First-principles data

With r²SCAN, we obtain for a complex of magnesium incorporated on the silicon sublattice and magnesium incorporated on the silicon sublattice in beta-silicon nitride (remark: the host may rearrange around Mg_Si–Mg_Si(-1)) a (−/2−) double acceptor level above the valence band of 0.94 eV. Calculations on fluorine incorporated on the selenium sublattice in gamma-indium monoselenide (3a site at (0, 0, 0.28)) with r²SCAN+rVV10 with HSE06 band edges (remark: further charges may be stable) yield a (+/−) transition level above the valence band of 0.83 eV and a (+/−) transition level below the conduction band of 0.32 eV. Calculations on an arsenic-on-aluminum antisite defect in ordered AlSb0.25As0.75 (space group P-43m) with HSE yield a (2+/+) double donor level above the valence band of 0.48 eV, a (2+/+) double donor level below the conduction band of 0.87 eV, a (+/0) donor level above the valence band of 0.89 eV and a (+/0) donor level below the conduction band of 0.47 eV. With HSE, we obtain for B on In's site in bixbyite In2O3 (space group Ia-3) (site 24d at 0.28 0 0.25) (remark: further charges may be stable) a (2+/0) transition level above the valence band of 1.13 eV and a (2+/0) transition level below the conduction band of 1.46 eV.